DFT results

Calculations on SrRbSi2NH6F22 (space group P1) with derived from DFT (r2SCAN) yield an E_g (r2SCAN starting point of G0W0) of 4.65 eV.
With derived from DFT (r2SCAN), we obtain for ReSi18N30H11 (space group P1) (start: r²SCAN) an E_g (r2SCAN starting point of G0W0) of 0.96 eV.